Compound	Space group	Functional	Lightness (L*)	a*	CIELAB yellow-blue coordinate b*	C*
PdS	No. 131	r2SCAN	75	-3	3	4
Al4GaIrSc	No. 123	r2SCAN	76	0.00	1	1
Mg2Ra3As4	No. 12	r2SCAN+rVV10	64	-2	-4	4
IrYLa	No. 12	r2SCAN	70	6	-4	7
GdYAgIn	F-43m	r2SCAN	75	1	-3	4
ZnBa2Ge	No. 11	r2SCAN	70	3	-5	6
In4Y3Ge	No. 140	r2SCAN	78	3	0.00	3
AgCu5Pd2	No. 139	r2SCAN	83	2	6	6
PdMg3	No. 194	r2SCAN	84	3	2	4
LaSe2	No. 129	r2SCAN+rVV10	53	24	0.00	24
Pt2La3P4	No. 12	r2SCAN	69	3	1	3
InAuRh2Sc4	No. 166	r2SCAN	64	3	-5	6
ZnV5	No. 65	r2SCAN	78	0.00	2	2
Sn2Ni2Sr	No. 129	r2SCAN	75	6	9	11
Cu5Mg7Y	No. 44	r2SCAN	83	6	4	7
Ni3Sn-type CdMg3	-	r2SCAN	94	-1	-1	1